Computed values

r²SCAN predicts that ScCoS (Pnma) has a magnetic moment of 0.00 Bohr magnetons per atom.

isotropic Eliashberg theory in PBEsol gives PtPdSi (I-4m2) a Tc (isotropic Migdal–Eliashberg) of 0.0 K.

r²SCAN+rVV10 predicts that Hg4Cl3 (C2/m) has an atomic volume of 26.5 Å3/atom.

PBEsol gives zircon-type lutetium orthovanadate (pressurized to 9 GPa) a minimum optical phonon frequency ω_min at the Γ point (imaginary modes negative) of -39.35 cm^-1.

r²SCAN+rVV10 predicts that GaZnAsI (P-3m1) has an atomic volume of 27.1 Å3/atom.

r²SCAN predicts that TaFe3B2 (P6/mmm) (no spin) has a bulk modulus B of 304 GPa.

r²SCAN predicts that Rb2FeF6 (I4/mmm) has a mass per unit volume of 3.70 g/cm3 and an atomisation energy per atom of 3.99 eV atom⁻¹.

r²SCAN predicts that AlAuSe2 (Ibam) has an atomic volume of 25.4 Å3/atom.

r²SCAN gives Ba3MnFe2O9 (P63mc) a ΔHf of -2.37 eV atom⁻¹.

r²SCAN+rVV10 with independent particles and HSE06's gap, at 589 nm predicts that NbNaOF4 (Cc) has a birefringence at 589 nm (if below the direct band gap) of 0.194 and a n at 589 nm (for ħω < direct Eg) of 1.62.

r²SCAN+rVV10 gives NaCaPt2P2 (P-6m2) a mass per unit volume of 7.28 g/cm3, a signed distance to the hull of all other phases (positive above) of 73 meV/atom, an atomisation energy per atom of 4.68 eV atom⁻¹ and a density of states at the Fermi energy of 0.54 per eV per atom.

r²SCAN gives Cu3SnS4 (I-42m) a ΔHf of -0.44 eV atom⁻¹.

r²SCAN+rVV10 gives CoRb2Se2 (Ibam) a mass per unit volume of 4.16 g/cm3, a signed distance to the hull of all other phases (positive above) of -49 meV/atom and an atomisation energy per atom of 3.40 eV atom⁻¹.

r²SCAN+rVV10 gives CaFeO5As (C2/c) a mass per unit volume of 4.36 g/cm3 and an atomisation energy per atom of 5.18 eV atom⁻¹.

r²SCAN+U+rVV10 gives chromium oxybromide (CrOBr) (Pmmn) a m*_DOS,e of 1.60 m_0, a minimum energy separation to the next conduction band for states near the CBM of 0.25 eV, a smallest principal value of the conduction-band effective mass tensor of 1.06 m_0, an electron effective mass in the heaviest direction of 2.98 m_0, a vertical energy gap from the conduction band edge to the next band up of 0.53 eV and a hole DOS mass of 0.92 m_0.

HSE06@PBE predicts that a nanosheet of ordered WSe1.5Te0.5 (C2/m) (layer number N = 1) (remark: doubtful) has a surface ionization potential of 5.31 eV.